Simulation summary

DFT-r2SCAN gives Ta5W3 in Cmmm a volume-normalised absorption cross-section of a small spherical particle in water over 400–700 nm of 14 μm²/μm³ and a volume-normalised absorption cross-section of a small spherical particle in water over 700–1350 nm of 5.4 μm²/μm³.

DFT-r2SCAN gives calcium indate in Fd-3m a Fröhlich polaron constant α of conduction electrons of 1.29, a polaron binding energy E_pol (electron) of 90 meV, an electron polaron mass of 0.40 m₀ and a mean LO phonon frequency ωLO of 69 meV.

DFT-r2SCAN gives Li2BaTiS4 in I-42m a hull distance of 19 meV/atom, an atomisation energy per atom of 4.49 eV atom⁻¹ and a density ρ of 2.94 g/cm³.

DFT-r2SCAN gives YPd7As2 in I4/mmm a L* of 79, an a* of 0.00, a CIELAB b* (+ yellow, − blue) of 5 and a metric chroma C*ab of 5.

r2SCAN+rVV10 gives Cu2(OH)3Cl in P21/m a C11 of 82.4 GPa, a C12 of 38.3 GPa, a C13 of 27.6 GPa, a C22 of 129 GPa, a C23 of 27.5 GPa and a C33 of 66.6 GPa.

DFT-HSE06 predicts that zinc-blende InP in F-43m (+1.8% shear strain between [001] and [110]) has a nearest-neighbor distance averaged over all atoms of 2.548 angstrom, a minimum distance from In to its nearest neighbors of 2.548 angstrom and a d_max from In to its first coordination shell of 2.563 angstrom.

r2SCAN+SOC predicts that n-type carriers in B2CS in I-42d has a peak τ-scaled power factor σS²/τ at 300 K of 8.7 ×10¹⁰ W/(m K² s), a peak τ-scaled power factor σS²/τ at 600 K of 25 ×10¹⁰ W/(m K² s) and a peak τ-scaled power factor σS²/τ at 900 K of 42 ×10¹⁰ W/(m K² s).

DFT-r2SCAN predicts that La3AlGe(1 1 1) surface in Fmmm has an E_vac − EF of 2.88 eV.

DFT-r2SCAN predicts that CuCdVO4 in Cmcm has a m*_DOS (electrons) of 9.5 m₀, a Nc at 300 K of 7.4e+20 cm⁻³, a ΔE to next CB of 0.09 eV, a valence-band hole effective mass of 2.1 m₀, a valence-band density-of-states effective mass of 3.3 m₀ and an effective density of states in the valence band at 300 K of 1.5e+20 cm⁻³.

DFT-r2SCAN gives TiMoGaC in P-6m2 a real part of the dielectric function at 633 nm of 2.8 and an imaginary part of the dielectric function at 633 nm of 19.

DFT-r2SCAN predicts that Nb6PtSb in Pm-3 (remark: metallic, and in good metals electrons carry most of the heat) has a ratio of bulk modulus to shear modulus of 2.84, a P-wave velocity VP of 5.17 km/s, a transverse wave speed cT of 2.53 km/s, a mean sound speed of 2.84 km/s, a T_Debye of 323 K and a κL,min of 0.83 W/m·K.

r2SCAN+SOC predicts that hole-type charge carriers in Tl2TeBr6 in P4/mnc has a peak τ-scaled power factor σS²/τ at 300 K of 14 ×10¹⁰ W/(m K² s), a peak τ-scaled power factor σS²/τ at 600 K of 17 ×10¹⁰ W/(m K² s) and a peak τ-scaled power factor σS²/τ at 900 K of 16 ×10¹⁰ W/(m K² s).